Calculated properties

perovskite CoF3K
functional: r2SCAN+U
spin moment of Co: 2.63 μB
expt.: ordered moment = 3.3 μB (perovskite, for Co)